## tetragonal Ba4Au2O (I4/mmm)
MACE-MPA-0 (machine-learned potential) results
unit cell volume: 488.2 Å³
number of atoms in the cell: 14
volume per atom: 34.87 Å³

## rhombohedral Mg3In2O6 (R3m)
r²SCAN+D3(BJ)-ATM results
volume of the conventional unit cell (hexagonal axes, Z = 3): 417.5 Å³

## β1-Ni3Si
PBE results
unit cell volume: 43.07 Å³
number of atoms in the cell: 4

## orthorhombic Cs2AgO(NO3) (Pca2_1)
r²SCAN results
unit cell volume (32 atoms): 676.5 Å³